Calculated properties

Crystal, Symmetry, System, Method, Remark, Result
orthorhombic calcium tin nitride Ca2SnN, Cmcm, -, r2SCAN, -, σ_abs/V for a small spherical nanoparticle in water at λ = 400–700 nm 23 μm²/μm³; σ_abs/V for a small spherical nanoparticle in water at λ = 700–1350 nm 3.6 μm²/μm³
Tl5NbS4Cl2, Amm2, -, HSE06, -, calculated band gap 2.42 eV
tetragonal intermetallic LaZrIr2Al, I-4m2, -, r2SCAN, -, elastic shear modulus 11.3 GPa; tensile modulus 32.9 GPa; negative ratio of transverse to axial strain 0.46; density ρ 10.2 g/cm³; incompressibility K 134 GPa; Ranganathan–Ostoja-Starzewski anisotropy index 17
tetragonal copper(I) phosphate, I-42m, p-type conduction, r²SCAN with spin–orbit coupling, "The undoped crystal's own electrons and holes change the coefficient by 10 μV/K or more up to 10²¹ per cm³ at 300 K, up to 10²¹ at 600 K and up to 10²¹ at 900 K, and the second set's often at heavier doping and lower temperature too. Those values, of which some even have their sign reversed, hang on the overlap, and on giving electrons and holes the same relaxation time. r2SCAN can close a real gap. HSE06 gives these bands a gap of 1.26 eV", thermoelectric power at room temperature and a carrier density of 1e+18 cm⁻³ 0 uV/K; thermoelectric power at room temperature and a carrier density of 1e+19 cm⁻³ 1 uV/K; thermoelectric power at room temperature and a carrier density of 1e+20 cm⁻³ 9 uV/K; thermoelectric power at room temperature and a carrier density of 1e+21 cm⁻³ 46 uV/K